Computed values

Au2 Ba1 La1 (Pmn2₁) / r2SCAN / orbital-resolved DOS at E_F for Ba 5d (eV⁻¹ per Ba atom) 0.92 / orbital-resolved DOS at E_F for La 5d (eV⁻¹ per La atom) 1.41 / orbital-resolved DOS at E_F for La 4f (eV⁻¹ per La atom) 0.14 / orbital-resolved DOS at E_F for Au 5d (eV⁻¹ per Au atom) 0.052
La5 Rh4 (Pnma) / r2SCAN / orbital-resolved DOS at E_F for La 5d (eV⁻¹ per La atom) 0.62 / orbital-resolved DOS at E_F for La 4f (eV⁻¹ per La atom) 0.062 / orbital-resolved DOS at E_F for Rh 4d (eV⁻¹ per Rh atom) 0.21
B1 Pd3 Pt1 (Imma) / r2SCAN / orbital-resolved DOS at E_F for Pd 4d (eV⁻¹ per Pd atom) 0.28 / orbital-resolved DOS at E_F for Pt 5d (eV⁻¹ per Pt atom) 0.23 / orbital-resolved DOS at E_F for B 2p (eV⁻¹ per B atom) 0.16
Ca3Ni2Cu2P4 (P-3m1) / r2SCAN / orbital-resolved DOS at E_F for Ca 3d (eV⁻¹ per Ca atom) 0.18 / orbital-resolved DOS at E_F for Ni 3d (eV⁻¹ per Ni atom) 0.60 / orbital-resolved DOS at E_F for Cu 3d (eV⁻¹ per Cu atom) 0.11 / orbital-resolved DOS at E_F for P 3p (eV⁻¹ per P atom) 0.32
filled skutterudite LaOs₄As₁₂ / r2SCAN / orbital-resolved DOS at E_F for La 5d (eV⁻¹ per La atom) 0.17 / orbital-resolved DOS at E_F for La 4f (eV⁻¹ per La atom) 0.17 / orbital-resolved DOS at E_F for Os 5d (eV⁻¹ per Os atom) 0.94 / orbital-resolved DOS at E_F for As 4s (eV⁻¹ per As atom) 0.011 / orbital-resolved DOS at E_F for As 4p (eV⁻¹ per As atom) 0.37
hexagonal ZrO (P6̄2m) / r2SCAN / orbital-resolved DOS at E_F for Zr 4d (eV⁻¹ per Zr atom) 0.034 / orbital-resolved DOS at E_F for O 2p (eV⁻¹ per O atom) 0.008
Ag4 Au1 (C2/m) / r2SCAN / orbital-resolved DOS at E_F for Ag 4d (eV⁻¹ per Ag atom) 0.037 / orbital-resolved DOS at E_F for Au 5d (eV⁻¹ per Au atom) 0.069
Mg1 Mo1 Pt2 (P4/mmm) / r2SCAN / orbital-resolved DOS at E_F for Mo 4d (eV⁻¹ per Mo atom) 1.07 / orbital-resolved DOS at E_F for Pt 5d (eV⁻¹ per Pt atom) 0.30
Al5 Au1 Ir1 La1 (Imm2) / r2SCAN / orbital-resolved DOS at E_F for La 5d (eV⁻¹ per La atom) 0.43 / orbital-resolved DOS at E_F for La 4f (eV⁻¹ per La atom) 0.11 / orbital-resolved DOS at E_F for Ir 5d (eV⁻¹ per Ir atom) 0.31 / orbital-resolved DOS at E_F for Au 5d (eV⁻¹ per Au atom) 0.066 / orbital-resolved DOS at E_F for Al 3p (eV⁻¹ per Al atom) 0.20
Ba1 S16 Ti12 (Cm) / r2SCAN / orbital-resolved DOS at E_F for Ba 5d (eV⁻¹ per Ba atom) 0.070 / orbital-resolved DOS at E_F for Ti 3d (eV⁻¹ per Ti atom) 0.97 / orbital-resolved DOS at E_F for S 3p (eV⁻¹ per S atom) 0.071
Ag5 Ga2 Zn5 (C2/m) / r2SCAN / orbital-resolved DOS at E_F for Ag 4d (eV⁻¹ per Ag atom) 0.042 / orbital-resolved DOS at E_F for Zn 3d (eV⁻¹ per Zn atom) 0.006 / orbital-resolved DOS at E_F for Ga 4s (eV⁻¹ per Ga atom) 0.094 / orbital-resolved DOS at E_F for Ga 4p (eV⁻¹ per Ga atom) 0.42
FePd2Ag (R3m) / r2SCAN / orbital-resolved DOS at E_F for Fe 3d (eV⁻¹ per Fe atom) 0.88 / orbital-resolved DOS at E_F for Pd 4d (eV⁻¹ per Pd atom) 0.34 / orbital-resolved DOS at E_F for Ag 4d (eV⁻¹ per Ag atom) 0.040
Ca1 Cu3 Mn1 O12 Ru3 (R3̄) / r2SCAN+U / orbital-resolved DOS at E_F for Ca 3d (eV⁻¹ per Ca atom) 0.037 / orbital-resolved DOS at E_F for Cu 3d (eV⁻¹ per Cu atom) 0.041 / orbital-resolved DOS at E_F for Mn 3d (eV⁻¹ per Mn atom) 0.46 / orbital-resolved DOS at E_F for Ru 4d (eV⁻¹ per Ru atom) 1.16 / orbital-resolved DOS at E_F for O 2p (eV⁻¹ per O atom) 0.18
YNbRu2 (Fm-3m) / r2SCAN / orbital-resolved DOS at E_F for Y 4d (eV⁻¹ per Y atom) 0.058 / orbital-resolved DOS at E_F for Nb 4d (eV⁻¹ per Nb atom) 0.18 / orbital-resolved DOS at E_F for Ru 4d (eV⁻¹ per Ru atom) 0.19
Ag1 Ba1 Ga1 Ge2 (I4̄m2) / r2SCAN / orbital-resolved DOS at E_F for Ba 5d (eV⁻¹ per Ba atom) 0.15 / orbital-resolved DOS at E_F for Ag 4d (eV⁻¹ per Ag atom) 0.044 / orbital-resolved DOS at E_F for Ga 4s (eV⁻¹ per Ga atom) 0.084 / orbital-resolved DOS at E_F for Ga 4p (eV⁻¹ per Ga atom) 0.11 / orbital-resolved DOS at E_F for Ge 4s (eV⁻¹ per Ge atom) 0.024 / orbital-resolved DOS at E_F for Ge 4p (eV⁻¹ per Ge atom) 0.22
Ag8 Al2 Zn1 (C2/m) / r2SCAN / orbital-resolved DOS at E_F for Ag 4d (eV⁻¹ per Ag atom) 0.042 / orbital-resolved DOS at E_F for Zn 3d (eV⁻¹ per Zn atom) 0.004 / orbital-resolved DOS at E_F for Al 3p (eV⁻¹ per Al atom) 0.44
Al1 Fe2 Ga1 Ru4 (P4/mmm) / r2SCAN / orbital-resolved DOS at E_F for Fe 3d (eV⁻¹ per Fe atom) 0.31 / orbital-resolved DOS at E_F for Ru 4d (eV⁻¹ per Ru atom) 0.95 / orbital-resolved DOS at E_F for Ga 4s (eV⁻¹ per Ga atom) 0.030 / orbital-resolved DOS at E_F for Ga 4p (eV⁻¹ per Ga atom) 0.12 / orbital-resolved DOS at E_F for Al 3p (eV⁻¹ per Al atom) 0.12
AgCuSnF6 (P-31c) / r2SCAN / orbital-resolved DOS at E_F for Ag 4d (eV⁻¹ per Ag atom) 0.005 / orbital-resolved DOS at E_F for Cu 3d (eV⁻¹ per Cu atom) 2.40 / orbital-resolved DOS at E_F for Sn 5s (eV⁻¹ per Sn atom) 0.015 / orbital-resolved DOS at E_F for Sn 5p (eV⁻¹ per Sn atom) 0.009 / orbital-resolved DOS at E_F for F 2p (eV⁻¹ per F atom) 0.026
Mn1 Nb1 Ru1 Sn1 (F4̄3m) / r2SCAN / orbital-resolved DOS at E_F for Nb 4d (eV⁻¹ per Nb atom) 0.56 / orbital-resolved DOS at E_F for Mn 3d (eV⁻¹ per Mn atom) 0.72 / orbital-resolved DOS at E_F for Ru 4d (eV⁻¹ per Ru atom) 0.52 / orbital-resolved DOS at E_F for Sn 5s (eV⁻¹ per Sn atom) 0.024 / orbital-resolved DOS at E_F for Sn 5p (eV⁻¹ per Sn atom) 0.11
Ga9 Pd4 Sc11 (Cmmm) / r2SCAN / orbital-resolved DOS at E_F for Sc 3d (eV⁻¹ per Sc atom) 0.68 / orbital-resolved DOS at E_F for Pd 4d (eV⁻¹ per Pd atom) 0.11 / orbital-resolved DOS at E_F for Ga 4s (eV⁻¹ per Ga atom) 0.027 / orbital-resolved DOS at E_F for Ga 4p (eV⁻¹ per Ga atom) 0.24
Mn2BrCl4 (Fdd2) / r2SCAN+U+rVV10 / orbital-resolved DOS at E_F for Mn 3d (eV⁻¹ per Mn atom) 0.19 / orbital-resolved DOS at E_F for Br 4p (eV⁻¹ per Br atom) 0.25 / orbital-resolved DOS at E_F for Cl 3p (eV⁻¹ per Cl atom) 0.14
Au6 Hf1 Ti1 (Pmm2) / r2SCAN / orbital-resolved DOS at E_F for Hf 5d (eV⁻¹ per Hf atom) 0.76 / orbital-resolved DOS at E_F for Ti 3d (eV⁻¹ per Ti atom) 1.19 / orbital-resolved DOS at E_F for Au 5d (eV⁻¹ per Au atom) 0.072
Cu3 La2 Rh1 (Pmm2) / r2SCAN / orbital-resolved DOS at E_F for La 5d (eV⁻¹ per La atom) 0.96 / orbital-resolved DOS at E_F for La 4f (eV⁻¹ per La atom) 0.083 / orbital-resolved DOS at E_F for Rh 4d (eV⁻¹ per Rh atom) 0.40 / orbital-resolved DOS at E_F for Cu 3d (eV⁻¹ per Cu atom) 0.096
Ni3 Rh1 Si4 Y2 (P4̄m2) / r2SCAN / orbital-resolved DOS at E_F for Y 4d (eV⁻¹ per Y atom) 0.59 / orbital-resolved DOS at E_F for Ni 3d (eV⁻¹ per Ni atom) 0.40 / orbital-resolved DOS at E_F for Rh 4d (eV⁻¹ per Rh atom) 0.58 / orbital-resolved DOS at E_F for Si 3p (eV⁻¹ per Si atom) 0.29